- monolayer ZrSe2 on MoSi2(110): r²SCAN+rVV10 work per unit area to rigidly separate the interface 0.904 J/m2, out-of-plane spacing between the 2D layer and the electrode 2.711 angstrom, WF of the contact 4.097 eV, vacuum level with the sheet relative to that without it 0.970 eV
- KSbB2O6 (Cc), at 300 K: r2SCAN volumetric heat capacity at constant volume 2.14 MJ/(m³ K)
- Ti7WN8 (Fm-3m): r2SCAN theoretical density 6.86 g/cm^3, cohesive energy E_c 6.65 eV/atom, Fermi-level density of states 0.41 per eV per atom
- Mn2AlSi (Pmmm): r2SCAN atomic volume 13.0 Å3/atom
- Y5Pd2Sn (I4/mcm): r2SCAN CIE L* 76, CIE a* 2, CIE 1976 b* coordinate 11, C* (CIELAB color) 11
- demicheleite-(I) (bismuth thioiodide): r²SCAN+rVV10 and r²SCAN electron–LO-phonon coupling constant α_e 1.58, binding energy of the electron polaron 25 meV, polaronic electron mass 0.50 m₀, average energy of the polar longitudinal-optic modes 16 meV
- ScTiIrCu (F-43m): r2SCAN 11 component of the elastic stiffness tensor in Voigt notation 191 GPa, 12 component of the elastic stiffness tensor in Voigt notation 142 GPa, 44 component of the elastic stiffness tensor in Voigt notation 55.9 GPa
- amorphous Zr48Ta25Si16Y11 oxide: r²SCAN+rVV10 (remark: a learned potential made the glass) specific heat capacity in the harmonic approximation at 100 K 0.163 J g⁻¹ K⁻¹, specific heat capacity in the harmonic approximation at 150 K 0.250 J g⁻¹ K⁻¹, specific heat capacity in the harmonic approximation at 200 K 0.318 J g⁻¹ K⁻¹, specific heat capacity in the harmonic approximation at 250 K 0.369 J g⁻¹ K⁻¹, specific heat capacity in the harmonic approximation at 300 K 0.408 J g⁻¹ K⁻¹, specific heat capacity in the harmonic approximation at 400 K 0.459 J g⁻¹ K⁻¹
- Bi6Ti3TeO18 (P1), nitrogen substitutional on oxygen, 1a position (0.39, 0.36, 0.41), optimal growth conditions for forming this defect: r²SCAN with HSE06 band edges formation energy in the +1 charge state with the Fermi level at the valence band maximum 3.14 eV, formation energy in the 0 charge state with the Fermi level at the valence band maximum 4.30 eV, formation energy in the -1 charge state with the Fermi level at the valence band maximum 5.76 eV
- Ca4BiNTe (Cmcm), mobile electrons: HSE06+SOC Seebeck coefficient at 300 K and a carrier concentration of 1e+18 cm⁻³ -358 μV/K, Seebeck coefficient at 300 K and a carrier concentration of 1e+19 cm⁻³ -172 μV/K, Seebeck coefficient at 300 K and a carrier concentration of 1e+20 cm⁻³ -51 μV/K
- Os2NbGa (Fm-3m): r2SCAN E_f -0.31 eV/atom
- Gd3GaS6 (Cmc2_1): r2SCAN Θ_CW -6.9 K
- SrCu2Ga (R-3m): PBEsol electronic DOS in a window of about ±0.2 eV centered on the Fermi energy 0.476 states/eV per atom, average band velocity magnitude at E_F 6.280 10⁵ m/s, Drude plasma energy ħω_p averaged over directions 5.787 eV, ab-plane unscreened plasma frequency 6.774 eV, ħω_p,c 2.943 eV, bulk resistivity × MFP, directional mean 12.06 10⁻¹⁶ Ω m²
- HgMn6Te7 (I-4m2): MACE-MPA-0 (machine-learned potential) atomic volume 33.6 Å3/atom
- Ag5Pd (R32): PBEsol+SOC computed band-gap energy 0.00 eV
- Mn5Pt6Cu (Immm): r2SCAN Mn 3d partial density of states at the Fermi level per eV per Mn atom 0.093, Pt 5d partial density of states at the Fermi level per eV per Pt atom 0.15, Cu 3d partial density of states at the Fermi level per eV per Cu atom 0.083
- La3Mg3Ni2 (C2/m): r2SCAN Mg–Ni nearest-neighbor distance 2.64 angstrom, La–Ni nearest-neighbor distance 2.68 angstrom, La–Mg nearest-neighbor distance 3.35 angstrom, Mg–Mg nearest-neighbor distance 3.45 angstrom
- HfZrAl5Si (Pmma), (114) surface: r2SCAN work function φ 4.15 eV
- Sr2Cu2ZnO2S2 (I4/mmm): r2SCAN absolute value of eQV_zz/h at the copper nucleus 3.38 MHz, highest pure quadrupole resonance frequency of copper 1.69 MHz, electric field gradient V_zz at Zn 17.1 ×10²¹ V/m², electric field gradient asymmetry η at the zinc nucleus 0.00, absolute value of eQV_zz/h at the zinc nucleus 50.4 MHz, highest pure quadrupole resonance frequency of zinc 15.1 MHz
- Ca2Cu2US5 (C2/m): r2SCAN hole effective mass along [010] 1.1 m₀
- cubic barium metastannate: r²SCAN+rVV10 theoretical density 7.23 g/cm^3, E_hull (compound itself excluded from the hull) -41 meV atom⁻¹, cohesive energy E_c 5.41 eV/atom; vs measured: density 7.238 g/cm³
- Sc2Pt2InGa3 (Cm): r2SCAN modulus of rigidity 51.8 GPa, Young's modulus of elasticity 136 GPa, Poisson's coefficient ν 0.31, theoretical density 9.38 g/cm^3, bulk modulus (K) 121 GPa, universal elastic anisotropy (A_U) 0.90
- ordered Ga0.25Al0.75Sb (P-43m), aluminum monovacancy: r²SCAN+rVV10 with HSE06 band edges free-to-bound emission linewidth at 300 K (hole capture in charge state -2) 0.17 eV
- Li2Ga2Te3Se (C2): r²SCAN+rVV10 m_e* at 15° from [10−1] 0.38 m₀, m_e* at 27° from [101] 0.69 m₀, electron effective mass m_e* along the b direction 0.78 m₀